Calculated properties

Sr2Pd2Al (Fdd2, orthorhombic) was studied in r2SCAN meta-GGA, where its magnetic moment equals 0.0 μB per atom.
Within DFT (PBEsol), ScSBr (F-43m, cubic) is found to have a magnetic moment of 0.0 μB per atom.
YZr5C2N (P3m1, trigonal) was studied in r2SCAN meta-GGA, where its magnetic moment equals 0.0 μB per atom.
BaLa3PbBi (P4/nmm) was studied in DFT (PBE), where its magnetic moment equals 0.0 μB per atom.
LaHCl (R-3m, rhombohedral) was studied in rev-vdW-DF2, where its magnetic moment equals 0.0 μB per atom.
MgNi3Be2 (P6/mmm, hexagonal) was studied in r2SCAN meta-GGA, where its magnetic moment equals 0.0 μB per atom.
Within r2SCAN+rVV10, Cs3LiHf4S10 (Cm) is found to have a magnetic moment of 0.0 μB per atom.
Cu4S3 (R-3m, rhombohedral) was studied in r2SCAN meta-GGA, where its magnetic moment equals 0.0 μB per atom.
K4LiAlS4 (I222, orthorhombic) was studied in DFT (PBE), where its magnetic moment equals 0.0 μB per atom.
BiF5 (I4/m, tetragonal) was studied in rev-vdW-DF2, where its magnetic moment equals 0.0 μB per atom.
Within r2SCAN meta-GGA, ErRh3Ir3Ge4 (P-6m2, hexagonal) (remark: 4f moments left out) is found to have a magnetic moment of 0.0 μB per atom.
ZnGeN2 (I-42d, tetragonal) was studied in HSE06 hybrid DFT, where its magnetic moment equals 0.0 μB per atom.